CrB-type ZrAl, temperature: 1200
functional: PET-OMAD, anharmonic (SCPH), on a structure that the potential relaxed and DFT didn't
MLP-based SCPH phonon entropy S$_{ph}$ at 1200 K: 124.6 J/(mol K)
dynamical stabilization temperature (SCPH, machine-learned potential): 0.0 K
degree of anharmonicity σ at 1200 K from SCPH with a machine-learning interatomic potential, neglecting zero-point vibrations: 0.32